rhombohedral PdMgF₆ in R-3, point defect Li_{Mg} by r²SCAN, against HSE06's band edges -> ionisation energy of the defect's deepest level with respect to the closer band edge 1.43 eV, acceptor transition level of the dopant relative to the valence-band maximum 1.43 eV
tetragonal Ga₂InAg₃Se₆ in I-4, point defect Sn_{In} by r²SCAN+rVV10, against HSE06's band edges -> ionisation energy of the defect's deepest level with respect to the closer band edge 0.09 eV, depth of the impurity donor level below the bottom of the conduction band 0.09 eV